Simulation summary

monoclinic HfO2 (P21/c), In on Hf's site next to In on Hf's site / HSE06 hybrid DFT (remark: the host may rearrange around In_Hf(+1)) / binding energy (positive if they attract) (Fermi level at the host's own trapped hole's level): 0.79 eV
HfZrO4 (hafnium zirconium oxide) (Pc, monoclinic), La(Hf)-Al(Zr) associate, an ordered alloy / HSE06 hybrid DFT / binding energy (positive if they attract) (Fermi level at mid-gap): 0.12 eV / binding energy (positive if they attract) (Fermi level at the conduction band's bottom): 0.12 eV
alpha-GaN, F(i)-V(Ga) associate / r2SCAN meta-GGA (remark: v_Ga–F_i(-4) may not be converged; v_Ga–F_i can rearrange into a lower defect; F_i can rearrange into a lower defect) / binding energy (positive if they attract) (v_Ga(-3) + F_i(-1) → v_Ga–F_i(-4)): -0.43 eV
beta-Si3N4 (P63/m), O on N's site next to a vacancy of N / r2SCAN meta-GGA (remark: the host may rearrange around O_N–v_N(-4); O_N–v_N(-4) may not be converged; the host may rearrange around O_N(-3); some electrons of O_N(-3) may be the host's own) / binding energy (positive if they attract) (O_N(-3) + v_N(-1) → O_N–v_N(-4)): 1.08 eV